Calculated properties

DFT-r2SCAN gives MgN2STi4 in P-6m2 a volume of the conventional unit cell of 107.2 Å³, a number of atoms in the cell of 8 and a volume per atom of 13.40 Å³.
PET-MAD-S 1.6 (machine-learned potential) gives HgLi2Se3SiTe in Cm a volume of the conventional unit cell of 409.3 Å³, a number of formula units Z of 2 and a volume per atom of 25.58 Å³.
PBE+U gives Gd2Rh12Sb7 in P-3 a volume of the conventional unit cell of 391.2 Å³ and a number of formula units Z of 1.
DFT (LDA) gives GeO4Si in Cmmm a volume of the conventional unit cell of 101.3 Å³ and a number of formula units Z of 2.
DFT-PBEsol predicts that Zr2CN in R-3m has a volume of the conventional unit cell (hexagonal axes) of 147.6 Å³, a number of atoms in the cell of 12 and a volume per atom of 12.30 Å³.
DFT-r2SCAN predicts that Cu2AuAl3O6 in P-3m1 has a volume of the conventional unit cell (Z = 1) of 123.8 Å³.
DFT-r2SCAN gives Ag4In9Sr11 in Cmmm a volume of the conventional unit cell of 1488 Å³, a number of atoms in the cell of 48 and a volume per atom of 30.99 Å³.
vdW-DF predicts that C4HfNb2Ti in P2/m has a volume of the conventional unit cell of 93.33 Å³ and a number of atoms in the cell of 8.
DFT-PBEsol predicts that Ti4Ir3 in R-3 has a volume of the conventional unit cell (hexagonal axes, Z = 6) of 613.4 Å³.
PET-OMat-S (machine-learned potential) gives CaRuFeP2 in I-4m2 a volume of the conventional unit cell of 154.3 Å³ and a number of atoms in the cell of 10.
DFT-r2SCAN predicts that BInTi2Zr in P4/mmm has a volume of the conventional unit cell of 87.80 Å³, a number of formula units Z of 1 and a volume per atom of 17.56 Å³.
DFT-r2SCAN predicts that Se5Sr2Tl2 in Ima2 has a volume of the conventional unit cell of 1125 Å³ and a number of atoms in the cell of 36.